Simulation summary

| Formula | Space group | Method | Density of states within about 0.2 eV of the Fermi energy [states/eV per atom] |
|---|---|---|---|
| LaRhGe | I41md | r2SCAN+D3(BJ)-ATM+SOC | 0.540 |